Calculated properties

## MgBe$_3$TiB$_3$P$_3$O$_{18}$ (No. 188)
r2SCAN, quasi-harmonic to first order, at constant pressure, with the electrons' part, if any results
heat capacity at constant pressure at 300 K (r2SCAN): 415 J/(mol K)

## Rh$_5$Sn$_3$ (No. 65)
r²SCAN results
energy above hull (E$_{hull}$): 1 meV/atom
cohesive energy per atom: 5.02 eV/atom
electronic density of states at the Fermi level N(E$_F$): 0.56 per eV per atom
γ$_{bare}$: 10.64 mJ/(mol K²)
ρ$_{calc}$: 11.32 g/cm³
E$_{form}$ (SOC): -0.396 eV/atom